Simulation summary

AgVI3 [R-3, #148] | r²SCAN (remark: the magnetic order is undecided) | largest atomic moment 2.69 μB | magnetisation 0.21 T | lead of parallel spins over the best other order 0.0 meV per magnetic atom
TiFeRh3ZnAl2 [Pmm2, #25] | r²SCAN | largest atomic moment 2.20 μB | magnetisation 0.00 T | size of the spin polarisation at Fermi level 0.00 % | lead of parallel spins over the best other order -43.7 meV per magnetic atom